Calculated properties

formula & space group & method & result \\
\hline
AgCuSe2 & P42/ncm, no. 138 & r2SCAN meta-GGA & cell volume (16 atoms) 415.8 Å³; volume per atom 25.99 Å³ \\
AuBPd4 & C2/m, no. 12 & r2SCAN meta-GGA & cell volume 343.0 Å³; number of formula units Z 4 \\
Cr3KO8 & P-3m1, no. 164 & r2SCAN meta-GGA & conventional cell volume (12 atoms) 179.5 Å³ \\
CrC3N3H6S6 & R-3 & r2SCAN+rVV10 & unit cell volume (hexagonal axes) 1689 Å³; number of atoms in the cell 114 \\
Hf4N4Nb & I4/m, no. 87 & r2SCAN-L & unit cell volume 226.0 Å³; number of formula units Z 2 \\
Al26As26MgTe & F-43m, no. 216 & r2SCANh & volume of the conventional unit cell (Z = 4) 4994 Å³ \\
Ru2AlCu & R-3m & HSE06 hybrid DFT & conventional cell volume (hexagonal axes, 12 atoms) 159.1 Å³ \\
Cu2Mg3NiY6 & Cmmm, no. 65 & PET-OMat-S (machine-learned potential) & volume of the unit cell (24 atoms) 572.4 Å³ \\
Al2AsGaInP3 & Cm, no. 8 & GFN1-xTB (tight binding) & unit cell volume (16 atoms) 362.9 Å³; volume per atom 22.68 Å³ \\
Nb & Fd-3m, no. 227 & EAM (force field) & unit-cell volume (24 atoms) 464.3 Å³ \\
NiAu2(NH3)2(CN)4 & C2/c & r2SCAN+rVV10 & conventional cell volume (76 atoms) 1010 Å³ \\
AsLu2Te & R3m, no. 160 & SevenNet-0 (machine-learned potential) & unit cell volume (hexagonal axes) 307.9 Å³; number of atoms in the cell 12; volume per atom 25.65 Å³ \\
hafnon (HfO4Si) & - & r2SCAN meta-GGA & cell volume V 258.0 Å³; number of atoms in the cell 24 \\
Ir3Nb3Rh2 & Pmmm, no. 47 & r2SCAN meta-GGA & unit-cell volume 122.2 Å³; number of atoms in the cell 8 \\
AlGaMg4Pd2 & P-6m2, no. 187 & r2SCAN meta-GGA & volume of the conventional unit cell 143.1 Å³; number of formula units Z 1 \\
O3RhSr & Imma, no. 74 & HSE06 hybrid DFT & unit cell volume (20 atoms) 238.9 Å³ \\